DFT (r2SCAN) predicts that Ni₉Fe₂Cr (P4/mmm, tetragonal) has a slope of ln(magnetic moment) vs. ln(volume) of 1.04 and an incompressibility K of 195 GPa.